Compound & Space group & Theory & Result \\
\hline
cubic intermetallic ScNiRhAl & F$\bar{4}$3m & r2SCAN & real part of the dielectric function at 633 nm -0.54; absorptive part ε$_2$ of the complex permittivity for 633 nm light 8.5 \\
orthorhombic Cu$_2$SiSe$_2$S & Cmc2$_1$ & r2SCAN shifted to the HSE06 gap & index of refraction along a at a wavelength of 589 nm 3.29; real part of the refractive index for E ∥ b at 589 nm 3.11; index of refraction along c at a wavelength of 589 nm 3.43 \\
hexagonal intermetallic Sc$_6$MnBi$_2$ & P$\bar{6}$2m & r2SCAN & atomic volume 23.8 Å³/atom \\
cubic rubidium calcium zinc fluoride (Rb$_2$CaZnF$_6$) & Fm$\bar{3}$m & r2SCAN & Rb-site V$_{zz}$ 0.00 ×10²¹ V/m²; Ca-site V$_{zz}$ 0.00 ×10²¹ V/m²; Zn-site V$_{zz}$ 0.00 ×10²¹ V/m²; F-site V$_{zz}$ 5.12 ×10²¹ V/m²; electric field gradient asymmetry η at the fluorine nucleus 0.00 \\